DFT results

r2SCAN meta-GGA predicts that Na$_{2}$AgI$_{4}$ (space group P-1) has a density of 4.50 g/cm³, an energy above competing phases of 93 meV/atom, a cohesive energy of 2.28 eV/atom and a states at Fermi level of 0.45 per eV per atom. r2SCAN+rVV10 predicts that Tl$_{2}$Hg$_{3}$Se$_{4}$ (space group C2/c) has a density of 8.83 g/cm³, an energy above competing phases of -22 meV/atom and a cohesive energy of 2.30 eV/atom. r2SCAN meta-GGA gives Mn₂YB₂ (space group I4/mmm) a density of 5.88 g/cm³, a cohesive energy of 4.98 eV/atom and a states at Fermi level of 0.42 per eV per atom. r2SCAN+rVV10 predicts that AgMgVO4 (space group Cmcm) has a density of 4.91 g/cm³, an energy above competing phases of 22 meV/atom and a cohesive energy of 5.29 eV/atom. r2SCAN+U gives MgFe(CO3)2 (space group R-3) a density of 3.49 g/cm³ and an energy above competing phases of -1 meV/atom. When MgFe(CO3)2 (pistomesite, R-3c) is measured, the density is 3.5 g/cm³. r2SCAN+rVV10 gives HgBr (space group I4/mmm) a density of 7.80 g/cm³, an energy above competing phases of -61 meV/atom and a cohesive energy of 1.60 eV/atom. Experiment gives it a density of 7.51 g/cm³. r2SCAN meta-GGA predicts that MnGaAl (space group P4/nmm) has a density of 5.77 g/cm³, a cohesive energy of 3.34 eV/atom and a states at Fermi level of 0.324 per eV per atom. r2SCAN+rVV10 gives AgMnCl$_{3}$ (space group R32) a density of 4.03 g/cm³, an energy above competing phases of 22 meV/atom and a cohesive energy of 3.36 eV/atom. r2SCAN meta-GGA predicts that Sr$_{2}$C$_{3}$ON$_{4}$(CO$_{3}$) (space group P1) has a density of 3.29 g/cm³, an energy above competing phases of 66 meV/atom and a cohesive energy of 5.91 eV/atom. r2SCAN meta-GGA predicts that LaMgTl (space group P-62m) has a density of 7.10 g/cm³, an energy above competing phases of -58 meV/atom, a cohesive energy of 3.06 eV/atom and a states at Fermi level of 0.08 per eV per atom. r2SCAN meta-GGA gives Ti2MnRh (space group P4/mmm) (no spin) a density of 7.65 g/cm³, a cohesive energy of 5.09 eV/atom and a states at Fermi level of 0.191 per eV per atom. r2SCAN meta-GGA gives Eu$_{3}$SbN (space group Pm-3m) a density of 7.79 g/cm³, a cohesive energy of 4.01 eV/atom and a states at Fermi level of 0.60 per eV per atom.